{"formula": "Gd₄C₂Br₃", "sg": "No. 62", "case": "Gd-155 Mossbauer data", "xc": "r2SCAN", "site-averaged isomer shift δ_IS (rel. to SmPd₃ source) [mm/s]": 0.42}